First-principles data

| Formula | Symmetry | Theory | Result |
|---|---|---|---|
| orthorhombic Y4P3Sb | Cmmm | GGA-PBEsol | unit cell volume 377.0 Å³; number of formula units Z 2; volume per atom 23.56 Å³ |
| cubic TaC | F-43m | WC | unit cell volume (Z = 4) 110.5 Å³ |
| tetragonal CuScO2 | P4/mmm | PBE+D3(BJ) | unit cell volume (Z = 1) 41.67 Å³ |
| monoclinic Pb2CdSeSTe | Cm | GGA-PBEsol | unit cell volume (Z = 4) 645.6 Å³; volume per atom 26.90 Å³ |
| Sr2TaNbO7 | Cm | HSE | unit cell volume (22 atoms) 391.5 Å³; volume per atom 17.79 Å³ |
| cubic HfIn3N4 | Pm-3m | GFN1-xTB (tight binding) | unit cell volume 116.6 Å³; number of formula units Z 1 |
| CdHg4S5 | Imm2 | PET-OMat-S (machine-learned potential) | unit cell volume 536.0 Å³; number of formula units Z 2 |
| InGa2AlSe6 | C2/c | MACE-MPA-0+D3(BJ) (machine-learned potential) | unit cell volume 942.8 Å³; number of formula units Z 4 |
| monoclinic Al2In2P2AsSb | Pm | GGA-PBEsol | unit cell volume 204.2 Å³; number of formula units Z 1 |
| HgTeO3 | P-1 | r²SCANh | unit cell volume (Z = 4) 316.4 Å³; volume per atom 15.82 Å³ |
| monoclinic Ta3Ge5As | C2 | HSE | unit cell volume 288.5 Å³; number of formula units Z 2 |
| rhombohedral Nb3SnS8 | R3m | PBE+D3(BJ) | unit cell volume (hexagonal axes) 703.0 Å³; number of formula units Z 3 |
| NaAlSe2 | I-42d | r²SCAN | unit cell volume 418.7 Å³; number of formula units Z 4; volume per atom 26.17 Å³ |
| Hg6B8O15 | C2/c | r²SCAN+rVV10 | unit cell volume (116 atoms) 1566 Å³; volume per atom 13.50 Å³ |
| hexagonal NaAgBi | P-6m2 | r²SCAN | unit cell volume 75.57 Å³; number of formula units Z 1; volume per atom 25.19 Å³ |
| PbTa3(PO4)6 | R3 | r²SCAN | unit cell volume (hexagonal axes, 102 atoms) 1475 Å³ |
| rhombohedral CaSiH6 | R-3 | HSE | unit cell volume (hexagonal axes) 227.9 Å³; number of formula units Z 3 |
| tetragonal Ba2SrCa7Mg2 | I4mm | r²SCAN | unit cell volume 1052 Å³; number of formula units Z 2; volume per atom 43.84 Å³ |
| triclinic YCuMoWO8 | P1 | vdW-DF-cx | unit cell volume (Z = 1) 151.5 Å³ |
| AuNi2Sn | P4/mmm | PET-OMat-S (machine-learned potential) | unit cell volume 59.37 Å³; number of atoms in the cell 4 |
| monoclinic DyZr3N2 | P21/c | r²SCAN | unit cell volume 1244 Å³; number of formula units Z 12; volume per atom 17.28 Å³ |
| Ag4Hg5Al | P4/mmm | GGA-PBEsol | unit cell volume (10 atoms) 190.1 Å³ |
| RbNi2Si2 | I4/mmm | GGA-PBEsol | unit cell volume (Z = 2) 200.9 Å³ |
| RhPt | P4/mmm | MS2 | unit cell volume (Z = 1) 28.62 Å³ |
| hexagonal TiO2 | P63/mmc | r²SCAN | unit cell volume 292.2 Å³; number of formula units Z 4 |
| cubic Pt4Zn5Ga3 | P-43m | r²SCAN | unit cell volume (12 atoms) 206.3 Å³ |
| HfNi2CdSb2 | R3m | GGA-PBEsol | unit cell volume (hexagonal axes) 338.6 Å³; number of formula units Z 3 |
| tetragonal AgSnBi | I4mm | GGA-PBEsol | unit cell volume (Z = 2) 146.1 Å³ |
| tetragonal MgHg3S4 | I-42m | r²SCAN | unit cell volume 402.0 Å³; number of atoms in the cell 16 |
| hexagonal Hf4Mo3Mn5 | P-6m2 | GGA-PBEsol | unit cell volume (Z = 1) 181.6 Å³ |
| monoclinic In3GaN4 | Cm | MACE-MPA-0 (machine-learned potential) | unit cell volume 239.1 Å³; number of atoms in the cell 16 |
| tetragonal ScAu2GaSi | I4mm | r²SCAN | unit cell volume (Z = 2) 180.6 Å³ |